DFT results

When MoTi2 [No. 139] is calculated with DFT-r2SCAN, the mean net atomic charge of Ti from Bader analysis is 0.84 e and the mean net atomic charge of Mo from Bader analysis is -1.69 e.
We ran DFT-r2SCAN on Nb2Ta3W4 [No. 12] and found that its mean net atomic charge of Ta from Bader analysis is 0.49 e, its mean net atomic charge of Nb from Bader analysis is 0.31 e and its mean net atomic charge of W from Bader analysis is -0.52 e.
When Ge4Mo3U2 [No. 14] is calculated with DFT-r2SCAN, the mean net atomic charge of U from Bader analysis is 1.28 e, the mean net atomic charge of Mo from Bader analysis is 0.29 e and the mean net atomic charge of Ge from Bader analysis is -0.85 e.
When CuAuSi [F-43m] is calculated with DFT-r2SCAN, the mean net atomic charge of Cu from Bader analysis is 0.19 e, the mean net atomic charge of Au from Bader analysis is -0.85 e and the mean net atomic charge of Si from Bader analysis is 0.66 e.
We ran DFT-r2SCAN on MgNiTb [No. 63] and found that its mean net atomic charge of Tb from Bader analysis is 1.29 e, its mean net atomic charge of Mg from Bader analysis is 0.26 e and its mean net atomic charge of Ni from Bader analysis is -1.54 e.
When CrSO4·5H2O [No. 2] is calculated with r2SCAN+U+rVV10, the mean net atomic charge of Cr from Bader analysis is 1.57 e, the mean net atomic charge of H from Bader analysis is 0.65 e, the mean net atomic charge of S from Bader analysis is 4.06 e and the mean net atomic charge of O from Bader analysis is -1.34 e.
We ran r2SCAN+U+rVV10 on C4H6K2MoO11 [No. 4] and found that its mean net atomic charge of K from Bader analysis is 0.90 e, its mean net atomic charge of Mo from Bader analysis is 2.77 e, its mean net atomic charge of H from Bader analysis is 0.35 e, its mean net atomic charge of C from Bader analysis is 0.99 e and its mean net atomic charge of O from Bader analysis is -0.96 e.
We ran r2SCAN+rVV10 on CsLaTe3Zn [No. 63] and found that its mean net atomic charge of Cs from Bader analysis is 0.79 e, its mean net atomic charge of La from Bader analysis is 1.75 e, its mean net atomic charge of Zn from Bader analysis is 0.52 e and its mean net atomic charge of Te from Bader analysis is -1.02 e.
We ran DFT-r2SCAN on Sr2NiN2 [I4/mmm] and found that its mean net atomic charge of Sr from Bader analysis is 1.47 e, its mean net atomic charge of Ni from Bader analysis is 0.27 e and its mean net atomic charge of N from Bader analysis is -1.60 e.
When KNiPS4 [No. 136] is calculated with r2SCAN+rVV10, the mean net atomic charge of K from Bader analysis is 0.85 e, the mean net atomic charge of Ni from Bader analysis is 0.60 e, the mean net atomic charge of P from Bader analysis is 1.60 e and the mean net atomic charge of S from Bader analysis is -0.76 e.
We ran r2SCAN+U+rVV10 on Br3ClMnTl2 [No. 71] and found that its mean net atomic charge of Tl from Bader analysis is 0.74 e, its mean net atomic charge of Mn from Bader analysis is 1.39 e, its mean net atomic charge of Br from Bader analysis is -0.70 e and its mean net atomic charge of Cl from Bader analysis is -0.76 e.
When CrLi4O9P2 [No. 2] is calculated with r2SCAN+U, the mean net atomic charge of Li from Bader analysis is 0.91 e, the mean net atomic charge of Cr from Bader analysis is 2.13 e, the mean net atomic charge of P from Bader analysis is 3.87 e and the mean net atomic charge of O from Bader analysis is -1.50 e.